First-principles data

crystal; symmetry; method; unscreened plasma energy of free electrons [eV]; least unscreened plasma energy over polarisations [eV]; lowest plasmon [eV]; sunlight absorbed by an opaque piece [%]; daylight through a 10 nm film [%]; width of hyperbolic range [eV]
tetragonal AlCo2Nb2; P4/mbm; DFT-r2SCAN; 2.78; 2.60; 18.15; 40; 13; 0.00